Calculated properties

- FeTa2Te6 [P4/mmm]: r2SCAN+rVV10 volume of the unit cell 229.6 Å³, number of atoms in the cell 9
- Pb4Zn2N2AsP [Pm, monoclinic]: HSE06 cell volume V (Z = 1) 233.3 Å³
- MoPt2-type WPt2: PBEsol cell volume (6 atoms) 89.80 Å³
- BiMn2I8 [C2/m, monoclinic]: r2SCAN+U+rVV10 volume of the conventional unit cell 963.6 Å³, number of formula units Z 2
- Ni3InH [Pm-3m, cubic]: r2SCAN unit cell volume (Z = 1) 51.85 Å³
- Ba2CaNi3O6 [Fmmm]: PBE+U unit cell volume (96 atoms) 1450 Å³
- CdScInO4 [Imma]: PBEsol cell volume (Z = 4) 374.4 Å³
- Ti5Ir3 [P4/mmm, tetragonal]: r2SCAN volume of the conventional unit cell 121.2 Å³, number of atoms in the cell 8